Computed values

Task: estimate the r2SCAN with HSE06 band edges result for Nb3Pt on CdS(0001) (remark: this method failed its lab check).
Answer: Ec − EF at the interface 0.01 eV and EF − Ev at the interface 2.15 eV

Task: estimate the r2SCAN with HSE06 band edges result for the ZnO(000-1)–Cu interface (remark: this method failed its lab check).
Answer: Ec − EF at the interface 0.39 eV and EF − Ev at the interface 2.11 eV
Measurements on Cu on ZnO find a Schottky barrier for electrons of 0.45 eV (300 K, n-type).

Q: What does r2SCAN+rVV10 with HSE06 band edges give for P4/mmm TiAlN2(001) [rock salt (100)] on Pnma SrTa2O6(100) (remark: this method failed a lab check: a barrier's change between two metals on one substrate)?
A: The Ec − EF at the interface is 0.04 eV and the EF − Ev at the interface is 4.76 eV.

Q: What does r2SCAN with HSE06 band edges give for the β-Ga2O3(100)–TiPdGe interface (remark: this method failed its lab check)?
A: The Ec − EF at the interface is 0.04 eV and the EF − Ev at the interface is 4.14 eV.

Q: What does r2SCAN+rVV10 with HSE06 band edges give for orthorhombic CrB(010)/cubic GaAs(100) (remark: this method failed a lab check: a barrier's change between two metals on one substrate)?
A: The Ec − EF at the interface is 1.03 eV and the EF − Ev at the interface is 0.27 eV.

Q: What does r2SCAN with HSE06 band edges give for the Si(111)–ScPd2Ga interface (remark: this method failed its lab check)?
A: The Ec − EF at the interface is 0.32 eV and the EF − Ev at the interface is 0.80 eV.

Task: estimate the r2SCAN+rVV10 with HSE06 band edges result for antimonene monolayer on a Tl(0001) electrode (remark: this method failed a lab check: a barrier's change between two contacts, against spectra).
Answer: Ec − EF at the interface 0.535 eV and EF − Ev at the interface 0.935 eV

Q: What does r2SCAN with HSE06 band edges give for the β-Ga2O3(100)–ErS interface (remark: this method failed its lab check; 4f levels left out)?
A: The Ec − EF at the interface is 0.18 eV and the EF − Ev at the interface is 4.00 eV.

Task: estimate the r2SCAN+rVV10 with HSE06 band edges result for fluorite-type NiSi2(111)/cubic Xe(111) (remark: this method failed a lab check: a barrier's change between two metals on one substrate).
Answer: Ec − EF at the interface 3.36 eV and EF − Ev at the interface 3.61 eV

Q: What does r2SCAN+rVV10 with HSE06 band edges give for C2/m NbSb2(001) on P21/c HfO2(11-1) (remark: this method failed a lab check: a barrier's change between two metals on one substrate)?
A: The Ec − EF at the interface is 1.52 eV and the EF − Ev at the interface is 4.15 eV.

Task: estimate the r2SCAN+rVV10 with HSE06 band edges result for YF3(010) with an Al(111) overlayer.
Answer: Ec − EF at the interface 2.96 eV

Task: estimate the r2SCAN with HSE06 band edges result for the BP(110)–TaSi2 interface (remark: this method failed a lab check: a barrier's change between two contacts on one III–V crystal; this method failed a lab check: a barrier's change between two nitrides or other such compounds on Si or Ge).
Answer: Ec − EF at the interface 1.36 eV and EF − Ev at the interface 0.59 eV